First-principles data

Q: What does AMSET (r²SCAN's bands fitted to HSE06's, with spin-orbit coupling) give for α-PbO2-type germania (temperature: 300, bands: hse06, carriers: electrons, doping: 19)?
A: The electron mobility at 300 K (AMSET) is 426 cm² V⁻¹ s⁻¹, the μ<sub>e</sub> (AMSET, 300 K, second-best axis) is 421 cm² V⁻¹ s⁻¹, the fraction of electron scattering due to polar phonons in the pure crystal at 300 K is 88 %, the 1/τ<sub>POP</sub> (electrons, pure crystal, 300 K) is 14.1 per ps, the μ<sub>n</sub> from AMSET at 300 K and 10¹⁹ electrons/cm³ is 215 cm² V⁻¹ s⁻¹ and the electrical conductivity at an electron concentration of 10¹⁹ cm⁻³ and 300 K (AMSET) is 344 S/cm.